With DFT (r2SCAN), we obtain for HoOCl (space group P4/nmm) an electronic permittivity of 4.01, an ionic permittivity of 11.7, a refractive index of 2.00, a birefringence of 0.065, a reflectance below the gap of 0.112 and an electronic polarisability of 5.93 Å³ per formula unit.
With DFT (r2SCAN), we obtain for SrLaTa2O3N3 (space group P1) an electronic permittivity of 7.17, an ionic permittivity of 96.0, a refractive index of 2.68, a birefringence of 0.343, a reflectance below the gap of 0.208 and an electronic polarisability of 21.3 Å³ per formula unit.
With hybrid DFT (HSE06), we obtain for Ba3SrCo4O12 (space group Pmm2) an electronic permittivity of 5.18, a refractive index of 2.28, a birefringence of 0.707, a reflectance below the gap of 0.152 and an electronic polarisability of 36.0 Å³ per formula unit.
Calculations on Ag2MnF6 (space group C2/m) with hybrid DFT (HSE06) yield an electronic permittivity of 3.20, a refractive index of 1.79, a birefringence of 0.039, a reflectance below the gap of 0.080 and an electronic polarisability of 12.3 Å³ per formula unit.
Calculations on In2MoSbO8 (space group Cmmm) with hybrid DFT (HSE06) yield an electronic permittivity of 4.63, a refractive index of 2.15, a birefringence of 0.314, a reflectance below the gap of 0.134 and an electronic polarisability of 19.1 Å³ per formula unit.
With r2SCAN with independent particles and HSE06's gap, we obtain for cubic ScF3 (r²SCAN-relaxed geometry) an electronic permittivity of 2.01.
Calculations on CaVP2O7 (space group P-1) with r2SCAN+U and HSE06 yield an electronic permittivity of 2.85, an ionic permittivity of 4.65, a refractive index of 1.69, a birefringence of 0.020, a reflectance below the gap of 0.065 and an electronic polarisability of 11.7 Å³ per formula unit.
When CaZn2Si2O7(H2O) (junitoite) is measured, the refractive index is 1.664 (at 589 nm). With DFT (r2SCAN), we obtain for junitoite (CaZn2Si2O7·H2O) an electronic permittivity of 2.83, an ionic permittivity of 4.65, a refractive index of 1.68, a birefringence of 0.008, a reflectance below the gap of 0.065 and an electronic polarisability of 15.2 Å³ per formula unit.
With r2SCAN and r2SCAN+rVV10, we obtain for Cs2Se3 (space group Cmc21) an electronic permittivity of 4.76, an ionic permittivity of 2.71, a refractive index of 2.18, a birefringence of 0.505, a reflectance below the gap of 0.138 and an electronic polarisability of 24.6 Å³ per formula unit.
Calculations on LiGaBr4 (space group P21/c) with r2SCAN and r2SCAN+rVV10 yield an electronic permittivity of 3.25, an ionic permittivity of 2.76, a refractive index of 1.80, a birefringence of 0.060, a reflectance below the gap of 0.082 and an electronic polarisability of 17.1 Å³ per formula unit.
With r2SCAN+U and HSE06, we obtain for MnPtSbO6 (space group Pc) an electronic permittivity of 5.89, an ionic permittivity of 5.55, a refractive index of 2.43, a birefringence of 0.211, a reflectance below the gap of 0.173 and an electronic polarisability of 14.6 Å³ per formula unit.
With hybrid DFT (HSE06), we obtain for yttrium francisite (YCu3O2(SeO3)2Cl) an electronic permittivity of 3.72, a refractive index of 1.93, a birefringence of 0.073, a reflectance below the gap of 0.100 and an electronic polarisability of 23.6 Å³ per formula unit.
Calculations on Zn5In2Te8 (space group I-4m2) with r2SCAN and r2SCAN+rVV10 yield an electronic permittivity of 8.42, an ionic permittivity of 3.23, a refractive index of 2.90, a birefringence of 0.019, a reflectance below the gap of 0.238 and an electronic polarisability of 78.1 Å³ per formula unit.
With r2SCANh, we obtain for SrCaLaBiO6 (space group Pc) an electronic permittivity of 3.95, a lowest optical vibration at Γ of 71 cm⁻¹ and a highest vibration at Γ, with the longitudinal shift of 635 cm⁻¹.
With DFT (r2SCAN), we obtain for Zn2SeS (space group P3m1) an electronic permittivity of 5.84, an ionic permittivity of 3.08, a refractive index of 2.42, a birefringence of 0.020, a reflectance below the gap of 0.172 and an electronic polarisability of 12.5 Å³ per formula unit.
With DFT (r2SCAN), we obtain for BaPt(BO3)2 (space group R-3) an electronic permittivity of 4.12, an ionic permittivity of 4.88, a refractive index of 2.03, a birefringence of 0.323, a reflectance below the gap of 0.116 and an electronic polarisability of 15.2 Å³ per formula unit.